Calculated properties

r2SCAN meta-GGA run on V4AuAlC2 (space group P-6m2) finished: formation energy = -0.55 eV per atom
r2SCAN meta-GGA run on monoclinic Al1 In1 Zr4 (space group C2/m, monoclinic) finished: imaginary part of the interband dielectric function at 0.5 eV = 57, imaginary part of the interband dielectric function at 0.75 eV = 42, imaginary part of the interband dielectric function at 1 eV = 40, imaginary part of the interband dielectric function at 1.25 eV = 31, imaginary part of the interband dielectric function at 1.5 eV = 27, imaginary part of the interband dielectric function at 2 eV = 20
r2SCAN meta-GGA run on Ti3GaC (space group Cmmm) finished: magnetic moment per atom = 0.00 μB/atom
r²SCAN with HSE06's shift run on amorphous Zn₀.₆₃In₀.₁₆Si₀.₁₁Sn₀.₁Ox (remark: a learned potential made the glass) finished: refractive index at 633 nm = 1.991
r²SCAN with HSE06 band edges run on AgSnO(AsO4) (space group C2/c), As vacancy (remark: further charges may be stable) finished: unpaired-spin count for q = 0 = 1, unpaired-spin count for q = -2 = 1
r²SCAN+rVV10 run on AuCd2GaO4 (space group I-42m) finished: formation energy = -1.12 eV per atom
DD-r²SCANH run on triclinic Br1 Cl2 I1 (space group P-1, triclinic), under 4 GPa finished: computed direct band gap = 2.773 eV
r2SCAN meta-GGA run on orthorhombic Al1 Fe2 La1 (space group Pmma, orthorhombic) finished: calculated density = 6.02 g/cm^3